Computed values

Task: estimate the anisotropic Eliashberg theory in r2SCAN result for Cu5AgBe4 in P4mm (spin-orbit: if heavy).
Answer: Tc (anisotropic Eliashberg, r2SCAN, any SOC correction included) 0.0 K

Q: What does PET-OMat-S (machine-learned potential) give for LaInAlGe2 in P3m1?
A: The lowest zone-center optical phonon frequency (negative if imaginary) is 71.10 cm^-1.

Task: estimate the r2SCAN+rVV10 result for RbLa2CuSe4 in Cmcm.
Answer: average volume per atom 29 Å³ per atom

Q: What does r2SCAN+rVV10 give for Tl4PbCl6 in R-3c?
A: The electric field gradient Vzz at Pb is -0.86 ×10²¹ V/m², the EFG asymmetry (Pb) is 0.00, the electric field gradient Vzz at Cl is 3.72 ×10²¹ V/m², the EFG asymmetry (Cl) is 0.49, the Cl quadrupolar coupling constant CQ (absolute value) is 7.36 MHz and the highest NQR transition frequency for Cl is 3.82 MHz.

Task: estimate the r2SCAN and r2SCAN+rVV10 result for Ba2BiAlS5 in Cmc21.
Answer: static dielectric constant κ 19

Q: What does PBEsol give for Pd7Tl in I4/mmm?
A: The B0 is 184 GPa.

Q: What does r2SCAN+rVV10 give for AgCo2Se4 in C2/m?
A: The ΔEf is -0.3 eV per atom.

Task: estimate the r2SCAN + spin-orbit coupling result for Cs2Pb2S3 in P21/c.
Answer: valence-band spin-splitting energy 0.00 meV, valence-band linear Rashba/Dresselhaus spin-splitting coefficient 0.00 eV Å, energy separation of the spin-split conduction bands 0.00 meV and spin-splitting parameter α of the conduction band 0.00 eV Å

Q: What does HSE06 give for RbCoInCl6 in C2?
A: The theoretical direct gap Eg^dir is 4.47 eV.

Task: estimate the r2SCAN result for Ru2ZnSi2 in P4/mbm.
Answer: Ru 4d projected DOS at the Fermi level (states/eV per Ru atom) 0.60, Zn 3d projected DOS at the Fermi level (states/eV per Zn atom) 0.012 and Si 3p projected DOS at the Fermi level (states/eV per Si atom) 0.15

Task: estimate the r2SCAN+U+rVV10 result for LiTl2VBr6 in P-1.
Answer: electric field gradient Vzz at V 6.94 ×10²¹ V/m², EFG asymmetry (V) 0.64, V quadrupolar coupling constant CQ (absolute value) 8.73 MHz and highest NQR transition frequency for V 1.79 MHz

Task: estimate the r2SCAN result for NdAuGe in P63mc.
Answer: square root of the per-axis mean-square displacement (MSD) of Nd at 298 K 0.091 angstrom, square root of the per-axis mean-square displacement (MSD) of Au at 298 K 0.097 angstrom and square root of the per-axis mean-square displacement (MSD) of Ge at 298 K 0.094 angstrom

Task: estimate the r2SCAN result for Hf2Pt2SnGe in Pm.
Answer: ΔEf -1.1 eV per atom

Task: estimate the r2SCAN result for Ba4GeN4 in P-1.
Answer: ΔEf -0.7 eV per atom

Q: What does HSE06 + spin-orbit coupling give for electron carriers in calcium zirconium borate in R-3?
A: The max. power factor/τ (T = 300 K) is 16 ×10¹⁰ W/(m K² s), the max. power factor/τ (T = 600 K) is 28 ×10¹⁰ W/(m K² s) and the max. power factor/τ (T = 900 K) is 29 ×10¹⁰ W/(m K² s).

Task: estimate the BLYP result for MgPb3S3Se in R3m (+4.5% biaxial strain in the (0001) plane, other dimensions held).
Answer: strain energy per atom 29.89 meV per atom and mean in-plane stress σ∥ (positive = tensile) 3.438 GPa